Calculations on La(OH)₂Cl in No. 62 with r2SCAN meta-GGA yield a hole mass (along c) of 1.8 m_e, a hole mass (along b) of 2.1 m_e and a hole mass (along a) of 2.3 m_e.